DFT results

ordered NbTaGe0.5Si0.5 (No. 99) was studied in PBEsol, where its minimum optical phonon frequency ω_min at the Γ point (imaginary modes negative) equals 102.0 1/cm.

Within r²SCAN shifted to the HSE06 gap, sodium tin iridium sulfide (Na2SnIr2S6) (No. 12) is found to have a direct absorption onset at α = 1 μm⁻¹ of 2.86 eV, a calculated absorption edge offset above Eg of 0.16 eV, a direct absorption onset at α = 10 μm⁻¹ of 3.00 eV, an absorption coefficient at 589 nm from direct transitions of 0.00 per μm and an ideal PCE at 0.5 μm absorber thickness (direct transitions only) of 6.1 %.

C16 Zr2Ni (No. 140) was studied in LAK, where its density of electronic states g(E) within roughly 0.2 eV on either side of the Fermi level equals 0.880 states/eV per atom.

yttrium manganese gallium boride (Y2Mn2Ga2B) (No. 12) (under biaxial strain of -0.5% in the (100) plane) was studied in SOGGA, where its density of electronic states g(E) within roughly 0.2 eV on either side of the Fermi level equals 0.620 states/eV per atom.

yttrium manganese gallium carbide (Y2MnGaC) (No. 123) was studied in r²SCAN, where its 4d-projected local density of states at the Fermi level per eV per yttrium atom equals 0.47, its 3d-projected local density of states at the Fermi level per eV per manganese atom equals 0.34, its 4s-projected local density of states at the Fermi level per eV per gallium atom equals 0.022, its 4p-projected local density of states at the Fermi level per eV per gallium atom equals 0.39 and its 2p-projected local density of states at the Fermi level per eV per carbon atom equals 0.11.

cesium bismuth magnesium iodide (CsBiMgI6) (No. 149) was studied in r²SCAN+rVV10, where its E_hull equals 57 meV atom⁻¹, its energy of cohesion equals 2.54 eV per atom, its mass per unit volume equals 4.30 g/cm^3 and its DFT+SOC formation energy equals -0.955 eV per atom.

Within r²SCAN, CsPH (No. 12) is found to have an average P-site bond length (first coordination sphere) of 1.432 angstrom.

The 99Ru Mössbauer spectrum of ScCoRuP2 (I-4m2) was studied in r²SCAN, where its δIS (Ru, rel. to Ru metal) equals -0.32 mm/s, its Ru quadrupole coupling constant equals 0.01 mm/s, its principal EFG component Vzz at the Ru site equals 0.129 ×10²¹ V/m² and its Ru quadrupolar asymmetry parameter ηQ equals 0.00.

Within HSE06, AsTeF (P63mc) is found to have a calculated E_gap of 1.81 eV.

Within HSE06, strontium gold arsenide (SrAu2As4) (No. 70) is found to have a calculated minimum direct energy gap of 0.90 eV, a calculated band gap with SOC of 0.24 eV and a calculated minimum vertical band gap in the presence of SOC of 0.89 eV.

Within r²SCANh, SrMn2P2 (I4/mmm) is found to have a cell volume per atom of 20.4 Å^3/atom.

Within r²SCAN+rVV10 with HSE06 band edges, a substitutional Al impurity at the Mg site in BaMg5Bi4 intermetallic (No. 164) (Wyckoff position 2d (1/3, 2/3, 0.2)) is found to have a transition level ε(0/+) measured from the VBM of 0.58 eV and a transition level ε(0/+) measured down from the CBM of 0.01 eV.

Within r²SCAN, ScNi4Ga2Al intermetallic (No. 166) is found to have a 3d-projected electron count per Sc site in the occupied bands of 2.0, a barycentre of the filled part of the Sc 3d band referenced to the Fermi energy of -2.79 eV, a 3d-projected electron count per Ni site in the occupied bands of 8.9, a barycentre of the filled part of the Ni 3d band referenced to the Fermi energy of -2.20 eV, a 4s-projected electron count per Ga site in the occupied bands of 1.2 and a barycentre of the filled part of the Ga 4s band referenced to the Fermi energy of -7.58 eV.

Ga7NSb6 (No. 119) was studied in PET-OMAD-S (machine-learned potential), where its minimum optical phonon frequency ω_min at the Γ point (imaginary modes negative) equals -77.42 1/cm.

A substitutional Cr impurity at the Cu site in chalcopyrite copper aluminum selenide (No. 122) was studied in HSE06, where its transition level ε(0/+) measured from the VBM equals 0.79 eV and its transition level ε(0/+) measured down from the CBM equals 1.49 eV.

Within r²SCAN, the (10-11) surface of UNi3 (P63/mmc) is found to have a surface energy γ of 1.82 J/m2.

ZrAgIn intermetallic (No. 216) was studied in GAM, where its minimum optical phonon frequency ω_min at the Γ point (imaginary modes negative) equals 142.3 1/cm.

Sr6Sb2AsP (P21/c) was studied in r²SCAN+rVV10, where its E_hull equals 10 meV atom⁻¹, its energy of cohesion equals 3.67 eV per atom, its mass per unit volume equals 3.95 g/cm^3 and its DFT+SOC formation energy equals -1.282 eV per atom.

Within r²SCAN+rVV10, praseodymium scandium silicide (PrScSi) (No. 139) is found to have a mass per unit volume of 4.80 g/cm^3, a decomposition energy ΔEd (compound minus competing phases) of -29 meV atom⁻¹ and a density of states at the Fermi energy of 0.51 per eV per atom.

Within LDA+SOC, Ga3AlAs2Sb2 (Pmm2) is found to have a cell volume per atom of 24.9 Å^3/atom.

Within HSE06 + spin-orbit coupling, electrons in Cu4TiTe4 (I-42m) is found to have a S (300 K, doping 1e+18 cm⁻³) of -563 μV K⁻¹, a S (300 K, doping 1e+19 cm⁻³) of -366 μV K⁻¹, a S (300 K, doping 1e+20 cm⁻³) of -184 μV K⁻¹ and a S (300 K, doping 1e+21 cm⁻³) of -53 μV K⁻¹.

manganese iron niobium oxide (Mn2FeNbO6) (No. 146) (T/K = 300) was studied in r²SCAN+U, where its upper cut-off frequency enclosing 50% of the integrated spectral thermal conductivity κ(ω) equals 70 1/cm and its upper cut-off frequency enclosing 90% of the integrated spectral thermal conductivity κ(ω) equals 178 1/cm.

MgHf4S8 (C2/m) was studied in r²SCAN, where its principal EFG component Vzz at the Mg site equals -0.67 ×10²¹ V/m², its Mg quadrupolar asymmetry parameter ηQ equals 0.02, its size of the Mg NMR quadrupolar coupling CQ equals 3.23 MHz and its max. NQR freq. (Mg) equals 0.969 MHz.

Within r²SCAN+rVV10, C11H8BrNO3 (No. 2) is found to have a m* of holes at 20° from the c-axis of 27 m_e.